Calculated properties

At the r2SCAN+rVV10 level, the Se3SiTe4Y8(0001) surface in R-3m (terminated by a half layer of Te, with 4 Y beneath) shows a work function of 4.5 eV.